Calculated properties

With DD-RSH-CAM, we obtain for tetragonal Cs2SeF2Cl4 (space group I4/mmm) (+2.25% [110] uniaxial strain) a calculated energy band gap of 4.94 eV.

Calculations on P_S in alpha-La2S3 (4c lattice site at (0.15, 0.25, 0.78) in reduced coordinates) with DFT-HSE06 yield a (1+/3+) level relative to the valence band maximum of 0.59 eV and a (1+/3+) level's depth below the conduction band minimum of 1.14 eV.

Calculations on orthorhombic AgIn (space group Pnma) with r2SCAN+SOC yield an electronic DOS in a window of about ±0.4 eV centered on the Fermi energy of 0.304 states/eV per atom.

With DFT-HSE06, we obtain for the (010) surface of PbTi2O5 (space group Pmmn) (ending in O over Ti, O and PbO, from the bulk band edges) a surface EA of 2.93 eV.

Calculations on rhombohedral Ba2Pd6InSi (space group R-3m) with DFT-r2SCAN yield an absorption cross section per particle volume (C_abs/V) for a small sphere immersed in water, 400 to 700 nm of 23 μm²/μm³ and an absorption cross section per particle volume (C_abs/V) for a small sphere immersed in water, 700 to 1350 nm of 5.6 μm²/μm³.

With r2SCAN+rVV10, we obtain for monoclinic Ba2MgAl2As4 (space group C2/m) a stiffness coefficient c44 of 26.0 GPa, a stiffness coefficient c55 of 31.7 GPa, a stiffness coefficient c66 of 26.2 GPa, a stiffness coefficient c15 of -2.3 GPa, a stiffness coefficient c25 of 2.5 GPa and a stiffness coefficient c35 of 4.9 GPa.

With r2SCAN+rVV10, we obtain for triclinic C10H6BrN3S (space group P-1) a V_zz at the S nucleus of 18.4 ×10²¹ V/m², a η_Q(S) of 0.77, a magnitude of the S quadrupole coupling constant of 30.9 MHz, a highest NQR transition frequency for S of 16.9 MHz, a V_zz at the Br nucleus of 79.8 ×10²¹ V/m² and a η_Q(Br) of 0.02.

Calculations on tetragonal Mg2Cd2S3Se (space group P4/mmm) with DFT-PBEsol yield an atomic volume of 19.4 Å^3/atom.

With DFT-PBEsol, we obtain for orthorhombic Ti3AuAl2 (space group Cmmm) a θ_D^el of 388.8 K.

Calculations on GaAlPSb (space group Pm) with r2SCAN+D3(BJ) yield a calculated widest gap in the density of states around E_F of 0.660 eV and a calculated energy separation between the highest filled and lowest empty states of 0.660 eV.

Calculations on melt-quenched amorphous Si0.27Se0.73 with r2SCAN+rVV10 (remark: a learned potential made the glass) yield a material density of 3.401 g cm⁻³, a Young's modulus of elasticity of 10.558 GPa, a mean coordination number of 2.543, an average bond length of 2.300 angstrom and a ΔE_f of -0.320 eV atom⁻¹.

Calculations on tetragonal Sc2Co4GaGe3 (space group P-4m2) with DFT-r2SCAN yield a stiffness coefficient c11 of 169 GPa, a stiffness coefficient c12 of 129 GPa, a stiffness coefficient c13 of 123 GPa, a stiffness coefficient c33 of 157 GPa, a stiffness coefficient c44 of 48.0 GPa and a stiffness coefficient c66 of 66.4 GPa.

With DFT-HSE06, we obtain for monoclinic Mn2O(AsO4) (space group C2/c) a calculated energy band gap of 2.02 eV.

With r2SCAN+rVV10, we obtain for melt-quenched amorphous In0.55Hf0.29Sn0.16O1.725 (remark: a learned potential made the glass) a material density of 7.594 g cm⁻³, a Young's modulus of elasticity of 124.400 GPa, a mean cationic coordination number ⟨CN⟩ of 5.904, an average bond length of 2.126 angstrom and a ΔE_f of -2.382 eV atom⁻¹.

Calculations on tetragonal Ra2CoF6 (space group I4/mmm) with r2SCAN+U yield a density-of-states mass of conduction electrons of 34 m₀, an effective density of states for electrons at T = 300 K of 5e+21 per cm³, an energy of the next same-spin conduction band above the lowest conduction band of 0.84 eV, a m_h* of 37 m₀, a m_h* (DOS) of 16 m₀ and a valence band effective density of states N_v at 300 K of 1.6e+21 per cm³.

With r2SCAN+rVV10 shifted to the HSE06 gap, we obtain for Cs2Se (space group Pnma) a static refractive index n(0) of 2.01, an electronic dielectric constant of 4.04, an index of refraction n for 589 nm light of 2.12, an optical birefringence (λ → ∞) of 0.034, a birefringence value (Δn) at λ = 589 nm of 0.045 and an Abbe number of 11.

Calculations on tetragonal BaMgAlSi2 (space group I-4m2) with DFT-r2SCAN yield an atomic volume of 22.6 Å^3/atom.

Calculations on rhombohedral YBi(BO3)2 (space group R-3) with DFT-r2SCAN yield a highest polar LO phonon frequency of 1345 cm^-1.

With DFT-r2SCAN, we obtain for hexagonal HfCu2Zn3 (space group P6/mmm) a Hf 5d orbital occupancy per atom of 3.5, a centroid of the occupied Hf 5d PDOS (E_F = 0) of -2.24 eV, a Cu 3d orbital occupancy per atom of 9.7, a centroid of the occupied Cu 3d PDOS (E_F = 0) of -3.69 eV, a Zn 3d orbital occupancy per atom of 10 and a centroid of the occupied Zn 3d PDOS (E_F = 0) of -7.71 eV.

With mBEEF, we obtain for Ti2WS4Se2 (space group Cm) an electronic DOS in a window of about ±0.2 eV centered on the Fermi energy of 0.443 states/eV per atom.

Calculations on rhombohedral Fe3NiSb12 (space group R-3) with DFT-r2SCAN yield a 3d-projected local density of states at the Fermi level per eV per iron atom of 0.27, a 3d-projected local density of states at the Fermi level per eV per nickel atom of 0.019, a 5s-projected local density of states at the Fermi level per eV per antimony atom of 0.002 and a 5p-projected local density of states at the Fermi level per eV per antimony atom of 0.044.

With DFT-r2SCAN, we obtain for Pd3Al/amorphous ZrO2 (remark: a learned potential made the glass) a work function of the metal surface exposed by separating the interface of 4.60 eV and a work per unit area to separate the interface without relaxation of 1.26 J/m^2.

With N12, we obtain for AlB2-type VB2 (space group P6/mmm) (+3% [0001] uniaxial strain) an electronic DOS in a window of about ±0.2 eV centered on the Fermi energy of 0.461 states/eV per atom, a mean Fermi velocity ⟨v_F⟩ of 4.335 10⁵ m/s, an elastic strain energy of 10.52 meV per atom and a uniaxial stress (+ tensile, − compressive) of 14.51 GPa.

With SevenNet-0 (machine-learned potential), we obtain for Zn_Pd in tetragonal Ca2PtPd (space group P4/mmm) (sublattice concentration 1/8) a ΔE_sub of 0.60 eV.